Calculated properties

r2SCAN+rVV10 predicts that Ba6RhPd (space group C2/m, No. 12) has a cohesive energy of 3.21 eV per atom and a mass per unit volume of 4.47 g/cm³.

r2SCAN predicts that LaPuZn2Sb2O2 (space group P4mm) has a cohesive energy of 4.41 eV per atom, a mass per unit volume of 7.81 g/cm³ and a ΔH_f (incl. SOC) of -1.802 eV per atom.

r2SCAN predicts that Na3Np2VN6 (space group C2/m, No. 12) has a cohesive energy of 4.76 eV per atom, a mass per unit volume of 7.13 g/cm³ and a ΔH_f (incl. SOC) of -1.024 eV per atom.

AFQMC gives PbCdSTe (space group R3m, No. 160) a cohesive energy of 2.860 eV per atom.

r2SCAN predicts that Ba4Ga4Al (space group P42/n) has a cohesive energy of 2.94 eV per atom and a mass per unit volume of 4.63 g/cm³.

r2SCAN gives Y2MgFe (space group P4/mmm, No. 123) a cohesive energy of 3.59 eV per atom and a mass per unit volume of 4.35 g/cm³.

r2SCAN predicts that Ba4Sr4Mg (space group I4/m, No. 87) has a cohesive energy of 1.87 eV per atom and a mass per unit volume of 2.99 g/cm³.

r2SCAN+rVV10 gives K4Ac3NpTe8 (space group R-3m, No. 166) a cohesive energy of 4.18 eV per atom, a mass per unit volume of 5.47 g/cm³ and a ΔH_f (incl. SOC) of -1.631 eV per atom.

r2SCAN gives EuV2PoO8 (space group I-4m2) a cohesive energy of 5.46 eV per atom, a mass per unit volume of 5.88 g/cm³ and a ΔH_f (incl. SOC) of -2.376 eV per atom.